First-principles data

half-Heusler HfNiSi was studied in MACE-MPA-0 (machine-learned potential), where its unit cell volume (12 atoms) equals 191.7 Å³ and its volume per atom equals 15.98 Å³.

Within SOGGA, CaZrN2 [R-3m] is found to have a unit cell volume (hexagonal axes) of 155.4 Å³ and a number of formula units Z of 3.